InCuMgS3 (space group Cm, no. 8) by DFT-PBEsol -> formation energy -0.80 eV per atom
PbAl2Co2Si (space group Imma, no. 74) by rev-vdW-DF2 -> magnetic moment 0.16 μB per atom
Ba3Te2O9 (space group P63/mmc) by DFT-r2SCAN -> elastic constant (C11) 145 GPa, elastic constant (C12) 59.7 GPa, elastic constant (C13) 38.3 GPa, elastic constant (C33) 125 GPa, elastic constant (C44) 25.6 GPa
Cu host with Br solute at T = 750 K by DFT-r2SCAN -> free energy of segregation to grain boundaries -1.09 eV, segregation energy at the deepest site -1.35 eV, volume added per dissolved atom 11.8 Å³
C10H12Nd2O14 (space group P-1) by r²SCAN and r²SCAN+rVV10 -> static dielectric constant 5.1
BaCrSi4O10 (space group P4/ncc) by r²SCAN+U -> elastic constant (C11) 178 GPa, elastic constant (C12) 97.0 GPa, elastic constant (C13) 60.7 GPa, elastic constant (C33) 94.7 GPa, elastic constant (C44) 19.3 GPa, elastic constant (C66) 58.8 GPa
BaSr2O3 (space group P-3m1), at 300 K by DFT-r2SCAN -> cubic forces at classical thermal displacements percent of harmonic 16, four phonon percent of heat carrying phonons scattering 10, tunnelling percent of conductivity 6
LiAgBi2S4 (space group P2/m), Bi vacancy, site 1e at 0.5 0.5 0 by r²SCAN with HSE06 band edges -> transition level above valence band (0/-1) 0.00 eV, transition level below conduction band (0/-1) 1.19 eV, transition level above valence band (-1/-2) 0.00 eV, transition level below conduction band (-1/-2) 1.18 eV, transition level above valence band (-2/-3) 0.01 eV, transition level below conduction band (-2/-3) 1.18 eV
YOF (yttrium oxyfluoride) (space group Pnma, no. 62), Y vacancy (V_Y) by r²SCAN with HSE06 band edges (remark: further charges may be stable) -> zero phonon line (electron capture at charge -2) 4.51 eV
Cu2Ca2Si (space group C2/c, no. 15), (010) surface plane, 11.0 Å film by HISS (remark: doubtful: it includes the strain energy of another functional's geometry) -> surface energy 0.84 J/m²
PdRe2O8 (space group P-3) by r²SCAN+rVV10 -> hole mass (in the ab plane) 3.0 m_e, hole mass (along c) 6.9 m_e
NiY6Se5 (space group C2/m, no. 12) by DFT-r2SCAN -> states at the Fermi level 0.28 per eV per atom
Pu2Te4O11Cl2 (space group P-1, no. 2) by r²SCAN+U -> energy above hull 0.0 meV/atom, density 5.83 g/cm³
V2HfSrO8 (space group C2/m, no. 12) by HSE06+BSE -> binding energy of the lowest direct exciton 1.349 eV, energy of the lowest bright exciton 3.542 eV, refractive index at 589 nm with excitons 2.019
GeSiO4 (space group I-4, no. 82) by DFT-r2SCAN -> theoretical least direct gap slope with log volume -2.80 eV, hydrostatic bulk modulus 26.9 GPa
La2Se3 (lanthanum(III) selenide) (space group Pnma, no. 62), at 600 K by r²SCAN+rVV10 -> frequency below which heat is carried (50%) 51 cm-1, frequency below which heat is carried (90%) 118 cm-1